Task: estimate the HISS result for AgPt4CoRu2 in P4/mmm, tetragonal (remark: doubtful).
Answer: unit cell volume (Z = 1) 121.8 Å³

Task: estimate the GGA-PBEsol result for In2Ni3Pd3Sb2 in Pmm2, orthorhombic.
Answer: conventional cell volume (10 atoms) 169.7 Å³ and volume per atom 16.97 Å³

Q: What does r²SCAN give for ReCr8 in I4/mmm, tetragonal?
A: The volume of the conventional unit cell is 231.3 Å³, the number of formula units Z is 2 and the volume per atom is 12.85 Å³.

Task: estimate the SevenNet-0 (machine-learned potential) result for M'-YTaO4 in P2/c.
Answer: cell volume (12 atoms) 152.6 Å³ and volume per atom 12.72 Å³

Task: estimate the HSE06+D3 result for Ta2FeS6 in Cm, monoclinic.
Answer: cell volume V (Z = 2) 331.4 Å³

Task: estimate the GGA-PBEsol result for HfTaCN in P3m1.
Answer: volume of the unit cell (Z = 1) 46.12 Å³ and volume per atom 11.53 Å³

Q: What does r²SCAN give for antifluorite Li2Te?
A: The unit cell volume is 278.5 Å³ and the number of formula units Z is 4.

Task: estimate the r²SCAN result for La4Tl2O in I4/mmm.
Answer: volume of the conventional unit cell 421.4 Å³ and number of formula units Z 2

Task: estimate the HISS result for Ni5Fe3 in P2/m, monoclinic (remark: doubtful: it relaxed to a cell whose proportions differ from the given one's by over 8%).
Answer: volume of the unit cell 95.84 Å³, number of atoms in the cell 8 and volume per atom 11.98 Å³

Q: What does GGA-PBE give for ZnCd2Se3 in I4/mmm, tetragonal?
A: The cell volume V is 268.9 Å³ and the number of formula units Z is 2.

Task: estimate the rVV10 result for TiHfTe6 in Pm, monoclinic.
Answer: unit cell volume 234.9 Å³ and number of formula units Z 1

Q: What does r2SCAN+SOC give for WTaHf2N2 in P4mm, tetragonal?
A: The unit cell volume (Z = 1) is 86.09 Å³.

Task: estimate the HSE result for SnHgAgCuSe2Te2 in C2, monoclinic.
Answer: unit cell volume (16 atoms) 469.3 Å³

Q: What does r²SCAN give for MgTiO4H2 in Pm, monoclinic?
A: The cell volume V is 67.84 Å³ and the number of atoms in the cell is 8.

Task: estimate the HSE result for antiperovskite MgCo3C in Pm-3m, cubic (remark: doubtful).
Answer: conventional cell volume (5 atoms) 58.06 Å³ and volume per atom 11.61 Å³

Task: estimate the r²SCAN result for AlGaYN3 in Cm, monoclinic.
Answer: unit cell volume (Z = 4) 307.2 Å³

Task: estimate the r²SCAN result for IrBa in P6_3/mmc, hexagonal.
Answer: conventional cell volume 121.0 Å³ and number of formula units Z 2

Q: What does r2SCAN+U give for UCs3F8 in P6_3mc, hexagonal?
A: The unit cell volume (Z = 2) is 511.4 Å³.

Q: What does GGA-PBEsol give for InBC in P63/mmc?
A: The conventional cell volume (Z = 2) is 71.71 Å³.

Task: estimate the HSE result for In2SeS in Pmn2_1, orthorhombic.
Answer: cell volume V 215.6 Å³ and number of formula units Z 2

Task: estimate the GGA-PBE result for Ag4Br3Cl in Pm-3m.
Answer: cell volume V 193.6 Å³ and number of formula units Z 1

Task: estimate the AM05 result for Ru2LaGeSi in I4mm, tetragonal.
Answer: volume of the conventional unit cell 177.8 Å³, number of atoms in the cell 10 and volume per atom 17.78 Å³

Task: estimate the GGA-PBEsol result for YHfIr2 in P4/mmm.
Answer: unit cell volume 73.10 Å³ and number of formula units Z 1

Task: estimate the GFN1-xTB (tight binding) result for Si5C in P3m1, trigonal.
Answer: conventional cell volume 109.8 Å³ and number of formula units Z 1